Calculations on Ca1 P1 Te1 Y1 (R3m, #160) with HSE12 yield an electron effective mass of 0.31 m_e. With rev-vdW-DF2, we obtain for 1T-zirconium(IV) sulfide (P-3m1, #164) a cell volume per atom of 22.4 Å3/atom.